Ta₂NiSe₅ (Cmcm)
functional: r2SCAN+rVV10
solar absorptance at zero transmittance: 62 %
daylight transmission at 10 nm thickness: 38 %
hyperbolic bandwidth: 0.25 eV
⟨ε_2^inter⟩ (800–2500 nm): 7.6

Cu₂ZrTe₂Se (C2/m)
functional: r2SCAN
solar absorptance at zero transmittance: 64 %
daylight transmission at 10 nm thickness: 38 %
hyperbolic bandwidth: 0.00 eV
⟨ε_2^inter⟩ (800–2500 nm): 4.4

YPdBi (P6₃mc)
functional: r2SCAN
solar absorptance at zero transmittance: 54 %
daylight transmission at 10 nm thickness: 22 %
hyperbolic bandwidth: 0.00 eV
⟨ε_2^inter⟩ (800–2500 nm): 15

La₅Pb₃P (P6₃/mcm)
functional: r2SCAN
solar absorptance at zero transmittance: 54 %
daylight transmission at 10 nm thickness: 27 %
hyperbolic bandwidth: 0.00 eV
⟨ε_2^inter⟩ (800–2500 nm): 22

Sb8Se3 (R-3m)
functional: r2SCAN+rVV10
solar absorptance at zero transmittance: 40 %
daylight transmission at 10 nm thickness: 9 %
hyperbolic bandwidth: 0.00 eV
⟨ε_2^inter⟩ (800–2500 nm): 28